r2SCAN run on Y3RhAg2Ga3 (space group P-62m) finished: unit cell volume (Z = 1) = 184.0 Å³
r2SCAN run on K3TeF (space group Pm-3m) finished: unit-cell volume (5 atoms) = 145.2 Å³